Simulation summary

| Formula | Functional | Remark | Thermal conductivity (Allen-Feldman, 600 K) [W m-1 K-1] |
|---|---|---|---|
| melt-quenched amorphous Sn₀.₅₈Ga₀.₂₂Al₀.₂O₁.₇₉ | r²SCAN+rVV10 | a learned potential made the glass; this method failed its lab check; its conductivities tend to be low | 0.990 |